Simulation summary

At the r²SCAN level, CuInTiSe3 (space group Cmcm) shows an E above hull of 87 meV atom⁻¹, a cohesive energy per atom of 3.88 eV per atom, a DOS(EF) of 0.09 per eV per atom, a γ_bare of 1.20 mJ/(mol K²) and a ρ of 5.93 g/cm³.